{"compound": "francium uranium chloride (Fr₃UCl₆)", "space_group": "#14", "method": "r2SCAN+U", "magnetic moment at the U site [Bohr magnetons]": 2.72}
{"compound": "intermetallic Fe₂Rh₂Pt₅", "space_group": "#69", "method": "r²SCAN", "magnetic moment at the Fe site [Bohr magnetons]": 3.47, "magnetic moment at the Rh site [Bohr magnetons]": 0.68}
{"compound": "EuLuAuTe3", "space_group": "P21/m", "method": "r2SCAN+rVV10", "magnetic moment at the Eu site [Bohr magnetons]": 6.88}
{"compound": "Ca₃MnBr₂Cl₆", "space_group": "#12", "method": "r2SCAN+U+rVV10", "magnetic moment at the Mn site [Bohr magnetons]": 4.50}
{"compound": "magnesium cobalt tantalum oxide (Mg₂CoTa₂O₈)", "space_group": "#15", "method": "r2SCAN+U", "magnetic moment at the Co site [Bohr magnetons]": 2.62}
{"compound": "silver lead neptunium bromide (Ag₂PbNpBr₈)", "space_group": "#2", "method": "r2SCAN+U", "magnetic moment at the Np site [Bohr magnetons]": 3.00}
{"compound": "ordered Y₃In₀.₅Al₀.₅", "space_group": "#123", "method": "r²SCAN", "magnetic moment at the In site [Bohr magnetons]": -0.08, "magnetic moment at the Al site [Bohr magnetons]": -0.07}
{"compound": "indium chromium selenide (In₂CrSe₄)", "space_group": "#74", "method": "r2SCAN+rVV10", "magnetic moment at the Cr site [Bohr magnetons]": 3.36}